NpNBr (R-3m) | r²SCAN+rVV10 | electron effective mass m_n* (density of states): 1.8 m_0 | conduction-band effective DOS at 300 K: 6e+19 cm⁻³ | energy offset of the next same-spin conduction band: 0.02 eV | effective hole mass: 1.9 m_0 | density of states effective mass of holes: 4.7 m_0 | N_V (300 K): 2.5e+20 cm⁻³
TlMnCl3 (Pnma) | r²SCAN+U+rVV10 | electron effective mass m_n* (density of states): 1.6 m_0 | conduction-band effective DOS at 300 K: 5.2e+19 cm⁻³ | energy offset of the next same-spin conduction band: 0.00 eV | effective hole mass: 5.2 m_0 | density of states effective mass of holes: 4.6 m_0 | N_V (300 K): 2.4e+20 cm⁻³
calcium hexaaluminate (CaAl₁₂O₁₉) (P6₃mc, hexagonal) | r²SCAN | electron effective mass m_n* (density of states): 0.45 m_0 | conduction-band effective DOS at 300 K: 7.6e+18 cm⁻³ | energy separation between the two lowest conduction bands: 0.08 eV | effective hole mass: 1.8 m_0 | density of states effective mass of holes: 2.6 m_0 | N_V (300 K): 1.1e+20 cm⁻³
Dy3CuSnS7 (P63) | r²SCAN | electron effective mass m_n* (density of states): 1.4 m_0 | conduction-band effective DOS at 300 K: 4.2e+19 cm⁻³ | energy separation between the two lowest conduction bands: 0.32 eV | effective hole mass: 1.3 m_0 | density of states effective mass of holes: 1.9 m_0 | N_V (300 K): 6.6e+19 cm⁻³
BaAg₂HfF₈ (P2/m, monoclinic) | r²SCAN | electron effective mass m_n* (density of states): 0.59 m_0 | conduction-band effective DOS at 300 K: 1.2e+19 cm⁻³ | energy separation between the two lowest conduction bands: 2.02 eV | effective hole mass: 7.7 m_0 | density of states effective mass of holes: 14 m_0 | N_V (300 K): 1.3e+21 cm⁻³
sodium germanate (Na₂GeO₃) (Cmc2₁, orthorhombic) | r²SCAN | electron effective mass m_n* (density of states): 0.44 m_0 | conduction-band effective DOS at 300 K: 7.2e+18 cm⁻³ | energy separation between the two lowest conduction bands: 3.70 eV | effective hole mass: 4.3 m_0 | density of states effective mass of holes: 7.9 m_0 | N_V (300 K): 5.6e+20 cm⁻³
CrSiS3 (R-3) | r²SCAN+rVV10 | electron effective mass m_n* (density of states): 5.4 m_0 | conduction-band effective DOS at 300 K: 3.2e+20 cm⁻³ | energy offset of the next same-spin conduction band: 0.15 eV | effective hole mass: 4.5 m_0 | density of states effective mass of holes: 12 m_0 | N_V (300 K): 1e+21 cm⁻³
LiTlPaCl₆ (P-31c, trigonal) | r²SCAN+rVV10 | electron effective mass m_n* (density of states): 19 m_0 | conduction-band effective DOS at 300 K: 2.1e+21 cm⁻³ | energy offset of the next same-spin conduction band: 0.00 eV | opposite-spin CB edge relative to the overall CB minimum: 0.34 eV | density of states effective mass of holes: 24 m_0 | N_V (300 K): 3e+21 cm⁻³
K2H2Po (C2/c) | r²SCAN+rVV10 | electron effective mass m_n* (density of states): 1.4 m_0 | conduction-band effective DOS at 300 K: 4e+19 cm⁻³ | energy separation between the two lowest conduction bands: 0.09 eV | effective hole mass: 12 m_0 | density of states effective mass of holes: 26 m_0 | N_V (300 K): 3.3e+21 cm⁻³
CePaV₂O₈ (C2, monoclinic) | r²SCAN+U | electron effective mass m_n* (density of states): 12 m_0 | conduction-band effective DOS at 300 K: 1.1e+21 cm⁻³ | energy offset of the next same-spin conduction band: 0.04 eV | opposite-spin CB edge relative to the overall CB minimum: 0.36 eV | effective hole mass: 5.4 m_0 | density of states effective mass of holes: 5.9 m_0
BaLaAuTe₂Se (Cmcm, orthorhombic) | r²SCAN+rVV10 | electron effective mass m_n* (density of states): 0.84 m_0 | conduction-band effective DOS at 300 K: 1.9e+19 cm⁻³ | energy separation between the two lowest conduction bands: 0.04 eV | effective hole mass: 0.50 m_0 | density of states effective mass of holes: 0.57 m_0 | N_V (300 K): 1.1e+19 cm⁻³
C₅H₄O₄ (Cmcm, orthorhombic) | r²SCAN+rVV10 | electron effective mass m_n* (density of states): 4.2 m_0 | conduction-band effective DOS at 300 K: 2.2e+20 cm⁻³ | energy separation between the two lowest conduction bands: 0.08 eV | effective hole mass: 3.2 m_0 | density of states effective mass of holes: 4.3 m_0 | N_V (300 K): 2.3e+20 cm⁻³
Sr(PF6)F (P-1) | r²SCAN | electron effective mass m_n* (density of states): 0.61 m_0 | conduction-band effective DOS at 300 K: 1.2e+19 cm⁻³ | energy separation between the two lowest conduction bands: 1.54 eV | effective hole mass: 3.2 m_0 | density of states effective mass of holes: 11 m_0 | N_V (300 K): 8.9e+20 cm⁻³
F-samarium disilicate | r²SCAN | electron effective mass m_n* (density of states): 0.54 m_0 | conduction-band effective DOS at 300 K: 1e+19 cm⁻³ | energy separation between the two lowest conduction bands: 0.17 eV | effective hole mass: 14 m_0 | density of states effective mass of holes: 11 m_0 | N_V (300 K): 9.4e+20 cm⁻³
RbSiHSe₃ (C2/m, monoclinic) | r²SCAN+rVV10 | electron effective mass m_n* (density of states): 0.64 m_0 | conduction-band effective DOS at 300 K: 1.3e+19 cm⁻³ | energy separation between the two lowest conduction bands: 0.29 eV | effective hole mass: 1.0 m_0 | density of states effective mass of holes: 1.4 m_0 | N_V (300 K): 4.3e+19 cm⁻³
C₄H₆O₄ (P2₁/c, monoclinic) | r²SCAN+rVV10 | electron effective mass m_n* (density of states): 12 m_0 | conduction-band effective DOS at 300 K: 9.9e+20 cm⁻³ | energy separation between the two lowest conduction bands: 0.00 eV | effective hole mass: 9.8 m_0 | density of states effective mass of holes: 20 m_0 | N_V (300 K): 2.3e+21 cm⁻³